Computed values

With SCAN, we obtain for Pb6 Sr1 Y1 [Fm-3m] an E<sub>form</sub> of -0.5 eV atom⁻¹.
With optB88-vdW, we obtain for Ag1 Al1 Pd1 Zn1 [F-43m] an E<sub>form</sub> of -0.4 eV atom⁻¹.
Measurements on MnSi (P213) find a formation enthalpy of -58.62 kJ/mol. With PBEsol, we obtain for B20 MnSi [P213] an E<sub>form</sub> of -0.5 eV atom⁻¹.
Calculations on AgCuIn2Bi2 [F222] with optB88-vdW yield an E<sub>form</sub> of 0.1 eV atom⁻¹.
Calculations on Ga1 Nb2 Si1 [P6<sub>3</sub>/mmc] with r2SCAN yield an E<sub>form</sub> of -0.2 eV atom⁻¹.
With PBEsol, we obtain for Ba4 Co4 Ge1 Si3 [I4mm] an E<sub>form</sub> of -0.5 eV atom⁻¹.
Calculations on RbNaOsF6 [P312] with r2SCAN yield an E<sub>form</sub> of -2.5 eV atom⁻¹.
Calculations on Ca4 Ga5 O13 Sc1 [I-4] with PBEsol yield an E<sub>form</sub> of -2.5 eV atom⁻¹.
With r2SCAN, we obtain for Ba3 In2 O3 Tl1 [Pmma] an E<sub>form</sub> of -1.8 eV atom⁻¹.
Calculations on BaPu2O4 [Fd-3m] with r²SCAN+U yield an E<sub>form</sub> of -3.3 eV atom⁻¹.
With PBEsol, we obtain for As1 Mg1 Sb1 Sn1 [Cc] an E<sub>form</sub> of -0.2 eV atom⁻¹.
Calculations on La5 Mg2 Y1 [I4/mmm] with r2SCAN yield an E<sub>form</sub> of 0.0 eV atom⁻¹.
With PET-OMat-S (machine-learned potential), we obtain for ErAuZn4 [F-43m] an E<sub>form</sub> of -0.3 eV atom⁻¹.
Calculations on Ta1 V6 W5 [Immm] with r2SCAN yield an E<sub>form</sub> of -0.1 eV atom⁻¹.
Calculations on Mo2 Ni1 O6 [Pbcn] with r²SCAN+U yield an E<sub>form</sub> of -1.8 eV atom⁻¹.
Calculations on LaScO3 [I4/mcm] with r2SCAN yield an E<sub>form</sub> of -3.8 eV atom⁻¹.